r2SCAN shifted to the HSE06 gap with spin–orbit coupling run on KAtO₃ (R3m, #160) finished: refractive index at 589 nm (across c) = 2.68, refractive index at 589 nm (along c) = 2.41
DFT (r2SCAN) run on NbTa₂In₂S₆ (R32, #155) finished: shear modulus = 25.8 GPa, Young's modulus = 61.2 GPa, Poisson ratio = 0.19, density = 5.89 g/cm³, hydrostatic bulk modulus = 18.7 GPa, universal anisotropy index = 6.0
r2SCAN+SOC run on Co₉WNb₂ (P4/mmm, #123) finished: density of states within about 0.4 eV of the Fermi level = 0.790 states/eV per atom
SevenNet-0+D3(BJ) (machine-learned potential) run on HfTiZr2S2Se6 (Pm), 1 + 1 superlattice finished: shear modulus (Hill average) = 17.62 GPa, Young's modulus (Hill average) = 44.74 GPa, Poisson's ratio (Hill average) = 0.270
AK13 run on Ga7AlTe2Se6 (P3m1), -2% uniaxial strain along [1-100] finished: mean electron effective mass = 0.59 electron masses
hybrid DFT (HSE06) run on F_i at the Al(001)/Ge(001) interface, 1.55×10¹⁴ cm⁻² (remark: another sort of site lies lower; a lone dopant may differ; an idealized interface; the same calculation in r2SCAN failed its lab check) finished: electron barrier = 0.43 eV, hole barrier = 0.32 eV
DFT (r2SCAN) run on AuNbZr₆ (I4/mmm, #139) finished: volume = 21.5 Å³ per atom
SOGGA run on BaCuIn3 (Pm-3m) finished: Poisson's ratio (Hill average) = 0.393, longitudinal speed of sound in a polycrystal = 2.975 km/s, transverse speed of sound in a polycrystal = 1.248 km/s, elastic Debye temperature = 140.8 K
r2SCAN with HSE06 band edges run on MgSrF₄ (Cmc2₁, #36), substitutional O impurity at the F site (O_F), lattice site 4a (0 0.08 0.57), growth environment most favourable for its incorporation (remark: further charges may be stable) finished: formation energy with Fermi level at valence band top (charge +2) = -1.41 eV, formation energy with Fermi level at valence band top (charge 0) = 1.68 eV, formation energy with Fermi level at valence band top (charge -1) = 6.08 eV
hybrid DFT (HSE06) run on SbAs₃ (Pmmn, #59) finished: computed band gap with spin-orbit coupling = 0.00 eV
r2SCAN+rVV10 run on InK₃Se₃ (C2/m, #12) finished: formation energy = -1.24 eV per atom
DFT (r2SCAN) run on Ca₄Li₂Si₄O₁₃ (P1̄, #2) finished: elastic constant (C44) = 40.7 GPa, elastic constant (C55) = 41.5 GPa, elastic constant (C66) = 63.7 GPa, elastic constant (C14) = -7.2 GPa, elastic constant (C15) = 4.3 GPa, elastic constant (C16) = -0.6 GPa